Calculated properties

Task: estimate the r²SCAN result for HfSe in P-6m2.
Answer: total magnetization 0.00 μB per formula unit

Q: What does r2SCAN+rVV10 give for orthorhombic Rb2SnAs2 in Ibam, No. 72?
A: The total magnetization is 0.00 μB per formula unit.

Q: What does rev-vdW-DF2 give for orthorhombic Ba3Cu3Si2 in Cmcm, No. 63?
A: The total magnetization is 0.00 μB per formula unit.

Q: What does r²SCAN give for tetragonal Pr2Hf2O5S2 in I4/mmm, No. 139 (remark: another spin order may be lower)?
A: The total magnetization is 4.00 μB per formula unit.

Task: estimate the LDA result for orthorhombic NbAgCo2Ni2 in Imm2, No. 44.
Answer: total magnetization 0.3 μB per formula unit

Task: estimate the r2SCAN+rVV10 result for trigonal Ba2SnCl6 in P31m, No. 157.
Answer: total magnetization 0.00 μB per formula unit

Q: What does PBE+D3(BJ) give for monoclinic Hf3VS8 in P2/m, No. 10 (remark: another spin order may be lower)?
A: The total magnetization is 1.01 μB per formula unit.

Q: What does r²SCAN give for rhombohedral Ag6SiF12 in R-3, No. 148?
A: The total magnetization is 2.00 μB per formula unit.

Q: What does r²SCAN give for tetragonal Co3Si in I4/mcm, No. 140 (remark: the magnetic order is undecided)?
A: The total magnetization is 0.94 μB per formula unit.

Q: What does r²SCAN give for ScNi6Zn6 in Immm?
A: The total magnetization is 0.00 μB per formula unit.

Q: What does r²SCAN give for thiospinel zinc thiochromite?
A: The total magnetization is 6.00 μB per formula unit.

Q: What does GGA-PBE give for monoclinic FeNiO2 in P2/m, No. 10?
A: The total magnetization is 0.00 μB per formula unit.

Task: estimate the r²SCAN result for monoclinic divanadium pentoxide in C2, No. 5.
Answer: total magnetization 0.00 μB per formula unit

Q: What does rev-vdW-DF2 give for NbO2(OCN) in Cm?
A: The total magnetization is 0.00 μB per formula unit.

Task: estimate the TM result for monoclinic Li2NiBr5 in Cm, No. 8.
Answer: total magnetization 0.00 μB per formula unit

Q: What does GGA-PBE give for orthorhombic yttrium metaborate in Ibam, No. 72?
A: The total magnetization is 0.00 μB per formula unit.

Q: What does r2SCAN+rVV10 give for cubic potassium auride in Pm-3m, No. 221?
A: The total magnetization is 0.00 μB per formula unit.

Q: What does HSEsol give for CuMgBeAlS4 in Pc?
A: The total magnetization is 0.00 μB per formula unit.

Task: estimate the vdW-DF-cx result for rhombohedral ZnMn2CrO6 in R3, No. 146 (remark: another spin order may be lower).
Answer: total magnetization 4.00 μB per formula unit

Task: estimate the RPBE result for cubic FePbGeTaO6 in F-43m, No. 216 (remark: another spin order may be lower).
Answer: total magnetization 4.90 μB per formula unit

Task: estimate the r2SCANh result for BaSrLuBiO6 in Pc.
Answer: total magnetization 0.00 μB per formula unit

Q: What does HSE give for orthorhombic FeCoNiPt in Pmmm, No. 47?
A: The total magnetization is 6.57 μB per formula unit.

Task: estimate the HSEsol result for Co5PtNi2 in I4/mmm (remark: another spin order may be lower).
Answer: total magnetization 11.94 μB per formula unit

Task: estimate the r²SCAN result for Nd3Lu4Mg13 in R3m (remark: 4f moments left out).
Answer: total magnetization 0.00 μB per formula unit

Task: estimate the r2SCAN+U+rVV10 result for trigonal FeIrBr6 in P-31c, No. 163.
Answer: total magnetization 0.00 μB per formula unit

Q: What does r²SCAN give for cubic Hf4Ir3RhCo4Ga4 in P-43m, No. 215 (remark: another spin order may be lower)?
A: The total magnetization is 4.04 μB per formula unit.

Task: estimate the vdW-DF-cx result for cubic MnIn12 in Im-3, No. 204 (remark: other calculations of this phase find no net moment).
Answer: total magnetization 3.57 μB per formula unit

Q: What does r²SCAN give for orthorhombic SnCu3O4 in Fmm2, No. 42 (remark: another spin order may be lower)?
A: The total magnetization is 1.05 μB per formula unit.

Task: estimate the AM05 result for CdLa2MnO6 in R-3 (remark: another spin order may be lower).
Answer: total magnetization 3.0 μB per formula unit

Q: What does HSE give for Co4Pd3Pt3Ni2 in P1 (remark: another spin order may be lower)?
A: The total magnetization is 12.45 μB per formula unit.

Q: What does r²SCAN give for rhombohedral YScO2 in R-3m, No. 166?
A: The total magnetization is 0.00 μB per formula unit.

Q: What does GGA-PBE give for orthorhombic Zr6Os7Si5 in Imm2, No. 44?
A: The total magnetization is 0.00 μB per formula unit.